DFT results

According to r²SCAN, NiLa6Ge2S14 (No. 143) has a vibrational entropy at 50 K of 74 J/(mol K), a vibrational entropy at 100 K of 239 J/(mol K), a vibrational entropy at 200 K of 524 J/(mol K), a vibrational entropy at 298 K of 727 J/(mol K), a vibrational entropy at 600 K of 1109 J/(mol K) and a vibrational entropy at 1000 K of 1398 J/(mol K). At the r2SCAN+U level, low-temperature tetragonal NiPr2O4 shows a vibrational entropy at 50 K of 12.6 J/(mol K), a vibrational entropy at 100 K of 44.8 J/(mol K), a vibrational entropy at 200 K of 112.0 J/(mol K), a vibrational entropy at 298 K of 165.9 J/(mol K), a vibrational entropy at 600 K of 275.8 J/(mol K) and a vibrational entropy at 1000 K of 361.9 J/(mol K).